* MgHgS2 [R-3m]: GGA-PBEsol unit cell volume (hexagonal axes) 286.4 Å³, number of formula units Z 3, volume per atom 23.87 Å³
* InBi [P6₃/mmc]: WC unit cell volume (4 atoms) 122.0 Å³